First-principles data

When L21 GaMnCo2 is calculated with r²SCAN, the unit cell volume is 182.9 Å³ and the number of atoms in the cell is 16.
We ran AM05 on Al2InNP2 (space group Imm2) and found that its unit cell volume is 221.2 Å³ and its number of atoms in the cell is 12.
When In12P10S3 (space group R3) is calculated with r²SCAN+rVV10, the cell volume V (hexagonal axes, 75 atoms) is 1929 Å³ and the volume per atom is 25.72 Å³.
We ran r²SCAN+D4 on RhBiTe (space group P3m1) and found that its unit-cell volume is 73.56 Å³ and its number of atoms in the cell is 3.
When hexagonal HfB2 is calculated with r²SCAN, the unit cell volume (Z = 1) is 29.57 Å³ and the volume per atom is 9.857 Å³.
We ran HSE on BeCd3Te4 (space group P-43m) and found that its cell volume V is 253.4 Å³, its number of formula units Z is 1 and its volume per atom is 31.67 Å³.
We ran r²SCAN on La2SeS3 (space group Imm2) and found that its conventional cell volume is 327.2 Å³ and its number of formula units Z is 2.
We ran HSE on α-PbO2-type SnO2 and found that its unit cell volume is 142.0 Å³, its number of formula units Z is 4 and its volume per atom is 11.83 Å³.
When Cs2LiInCl6 (space group R-3m) is calculated with r²SCAN, the cell volume V (hexagonal axes, 60 atoms) is 1691 Å³ and the volume per atom is 28.19 Å³.
We ran r²SCAN+U on orthorhombic Cr2Mo3O12 (space group Pbcn) and found that its unit-cell volume (Z = 4) is 1091 Å³.
We ran rev-vdW-DF2 on Ge4Se3S (space group Pm) and found that its volume of the conventional unit cell is 182.6 Å³, its number of atoms in the cell is 8 and its volume per atom is 22.83 Å³.
We ran GGA-PBEsol on Sn9Cu6Rh14 (space group C2/m) and found that its unit cell volume (58 atoms) is 879.3 Å³.
When rock-salt BaTe is calculated with r²SCAN+rVV10, the conventional cell volume is 345.3 Å³ and the number of atoms in the cell is 8.
We ran GGA-PBEsol on ScOF (space group F-43m) and found that its cell volume V (Z = 4) is 126.8 Å³ and its volume per atom is 10.57 Å³.
We ran HSEsol on MgB2Se4 (space group I-4) and found that its unit-cell volume is 266.7 Å³ and its number of atoms in the cell is 14.
We ran r²SCAN+U on CoAs2O4 (space group P4_2/mbc) and found that its cell volume V (28 atoms) is 397.0 Å³.
When NiSe2 (space group I4_1/amd) is calculated with r²SCAN, the unit-cell volume is 481.5 Å³ and the number of atoms in the cell is 24.
When Hf2PdO5 (space group P1) is calculated with r²SCAN, the volume of the unit cell (Z = 9) is 868.3 Å³.
When SnZnKRb (space group P2_1/m) is calculated with CHGNet 0.3.0+D3(BJ) (machine-learned potential) (remark: doubtful: it relaxed to a cell whose proportions differ from the given one's by over 8%), the volume of the conventional unit cell (8 atoms) is 279.7 Å³ and the volume per atom is 34.96 Å³.
We ran r²SCAN-L on ZnIrY2 (space group P4/mmm) and found that its volume of the unit cell is 85.18 Å³ and its number of formula units Z is 1.
When Al8AgCuNi2Pt4 (space group Imm2) is calculated with PET-OMat-S (machine-learned potential), the volume of the unit cell (32 atoms) is 450.8 Å³.
When Cu2TlCsI4 (space group I222) is calculated with r²SCAN+rVV10, the cell volume (16 atoms) is 623.7 Å³.
When InAgS2 (space group I-4m2) is calculated with GGA-PBE, the cell volume V (32 atoms) is 2238 Å³ and the volume per atom is 69.94 Å³.
When Al4AsP3 (space group P3m1) is calculated with r²SCAN+rVV10, the unit cell volume is 167.5 Å³ and the number of formula units Z is 1.